First-principles data

1. half-Heusler titanium cobalt antimonide, carriers: holes: a model fitted to full electron-phonon transport (PBEsol, on bands fitted to HSE06's, with spin-orbit coupling) p-type PF_max (averaged over directions, model fitted to full electron-phonon matrix elements) 36 μW/(cm K²)
2. wurtzite BeSe in P63mc: a model fitted to full electron-phonon transport (PBEsol, on bands fitted to HSE06's, with spin-orbit coupling) p-type PF_max (averaged over directions, model fitted to full electron-phonon matrix elements) 15 μW/(cm K²)
3. InS (indium(II) sulfide) in P6_3/mmc, No. 194: a model fitted to full electron-phonon transport (PBEsol, on bands fitted to HSE06's) p-type PF_max (averaged over directions, model fitted to full electron-phonon matrix elements) 6.5 μW/(cm K²)